Simulation summary

[r2SCAN meta-GGA] tetragonal AsNi6Sb in P4/mmm, tetragonal: E above hull = 68 meV atom⁻¹, cohesive energy Ec = 4.26 eV/atom, density of states at the Fermi level = 0.88 per eV per atom, bare Sommerfeld coefficient = 16.64 mJ/(mol K²), ρ_calc = 9.54 g cm⁻³, ΔHf (incl. SOC) = -0.090 eV/atom
[r2SCAN meta-GGA] monoclinic BRh3Si in P21/m, monoclinic: E above hull = 64 meV atom⁻¹, cohesive energy Ec = 6.00 eV/atom, density of states at the Fermi level = 0.51 per eV per atom, bare Sommerfeld coefficient = 6.05 mJ/(mol K²), ρ_calc = 9.61 g cm⁻³